crystal; method; result
film of TaNi₃ (010) on RbTbSe₂ (101̄4); r2SCAN+rVV10; "d_min (film–substrate) 2.33 Å; interface dipole barrier 1.79 eV"
film of Ta (110) on AgCu₂PS₄ (110); r2SCAN+rVV10; "d_min (film–substrate) 2.36 Å; interface dipole barrier -0.08 eV"
Pm-3m TbZn(100) on Cmcm Sr3Sn2O7(100); r2SCAN+rVV10; "d_min (film–substrate) 2.18 Å; interface dipole barrier 2.15 eV"
film of SiO₂ (100) (P4₁2₁2) on RbLuS₂ (101̄4); r2SCAN+rVV10; d_min (film–substrate) 2.09 Å
film of MgGeP₂ (101) on AgAlSe₂ (101), fit 3; r2SCAN+rVV10; closest approach of atoms across the junction 2.30 Å
Pm-3m Sc3InN(110) on Pnma LaYO3(001); r2SCAN+rVV10; d_min (film–substrate) 2.03 Å
film of Ti₂InN (0001) on KLuS₂ (0001); r2SCAN+rVV10; "d_min (film–substrate) 3.59 Å; interface dipole barrier 2.93 eV"
Fm-3m Ni(110) on P21/c La2SiO5(100); r2SCAN+rVV10; "d_min (film–substrate) 2.00 Å; interface dipole barrier 1.91 eV"
film of SiO₂ (110) (I4̄2d) on CuInS₂ (101); r2SCAN+rVV10; d_min (film–substrate) 2.01 Å
I41/amd Sn(110) on I41/a SrZnF4(101); r2SCAN+rVV10; "d_min (film–substrate) 2.10 Å; interface dipole barrier -0.359 eV"
film of Nb (100) on Ca₂SnO₄ (101); r2SCAN+rVV10; "d_min (film–substrate) 1.99 Å; interface dipole barrier 1.14 eV"
film of CoPt (100) on Y₂O₃ (110); r2SCAN+rVV10; "d_min (film–substrate) 1.89 Å; interface dipole barrier 2.36 eV"